Compound, Space group, Theory, Result
ZrAg4F10, I4/m, r2SCAN, cell volume (30 atoms) 402.3 Å³; volume per atom 13.41 Å³
TiTa3C4, Pm-3m, PET-OMat-S (machine-learned potential), cell volume (8 atoms) 88.08 Å³; volume per atom 11.01 Å³
Tl2HoYSe4, P2/m, r2SCAN+rVV10, cell volume 226.7 Å³; number of formula units Z 1
V2TiS7, P21/m, r2SCAN+rVV10, cell volume 384.4 Å³; number of formula units Z 2
SnZr3O8, I-42m, HSE06, cell volume 270.8 Å³; number of formula units Z 2; volume per atom 11.28 Å³
MoSTe, F-43m, PBEsol, cell volume (Z = 16) 1044 Å³
SnIr2As4Te, Pnnm, r2SCAN, cell volume (32 atoms) 690.6 Å³; volume per atom 21.58 Å³
Ag10TcP4O16F, I-4, r2SCAN, cell volume 884.5 Å³; number of atoms in the cell 64
ZrLa2O5, Pnma, HSE06, cell volume (32 atoms) 524.5 Å³
Bi4Si3Se12, I-43d, r2SCAN, cell volume (Z = 4) 2244 Å³
Au2AgN, P4/mmm, PET-OMat-S (machine-learned potential), cell volume 81.31 Å³; number of atoms in the cell 4; volume per atom 20.33 Å³
Sn6Co6Ti, P6/mmm, SevenNet-0 (machine-learned potential), cell volume (Z = 1) 209.0 Å³; volume per atom 16.07 Å³
Fe6SnGe2Si3, P3m1, PBEsol, cell volume (Z = 1) 164.0 Å³
Ca2PtO2H2S2, C2/m, r2SCAN, cell volume 292.5 Å³; number of formula units Z 2
K3SeO4F, I4/mcm, r2SCAN, cell volume 606.1 Å³; number of formula units Z 4; volume per atom 16.84 Å³
Hg5S2Se2Te, I-4m2, r2SCAN, cell volume 586.4 Å³; number of formula units Z 2
Pt12W, Im-3, r2SCAN, cell volume (Z = 2) 411.3 Å³
MoSe2, Pa-3, r2SCAN, cell volume 250.0 Å³; number of atoms in the cell 12
YbB6, Pm-3m, r2SCAN+rVV10, cell volume (Z = 1) 69.09 Å³; volume per atom 9.870 Å³
AlIn3O6, R3, r2SCAN, "cell volume (hexagonal axes, 30 atoms) 347.0 Å³"
PbCaRb2Sb2, Ibam, r2SCAN+rVV10, cell volume 961.9 Å³; number of atoms in the cell 24; volume per atom 40.08 Å³
Pt2SI2, I41/amd, rev-vdW-DF2, cell volume 607.6 Å³; number of formula units Z 4
Pd4CoNi3Ge4, I-42m, r2SCAN, cell volume 323.4 Å³; number of formula units Z 2
In2Ru8Sc5Zr, P2/m, PBEsol, cell volume 256.8 Å³; number of atoms in the cell 16; volume per atom 16.05 Å³
MoMg3N4, P-6m2, r2SCAN, cell volume 77.92 Å³; number of atoms in the cell 8; volume per atom 9.740 Å³
D8₈ Mn5Si3, -, r2SCAN, cell volume 202.2 Å³; number of formula units Z 2; volume per atom 12.64 Å³
Al3PSb2, I-4m2, PET-OMAD-S (machine-learned potential), cell volume (Z = 2) 310.8 Å³
Ni2MnGa, Fm-3m, PBEsol, cell volume (16 atoms) 186.4 Å³; volume per atom 11.65 Å³
Zn2Cl3Br, P3m1, PBE+D4, cell volume 134.2 Å³; number of formula units Z 1
uzonite (As4S5), -, r2SCAN+rVV10, cell volume (Z = 2) 454.5 Å³
TlPSe2S, Immm, r2SCAN+rVV10, cell volume (20 atoms) 525.4 Å³
Zn2Ba4O, P4/nmm, r2SCAN, cell volume 461.6 Å³; number of formula units Z 2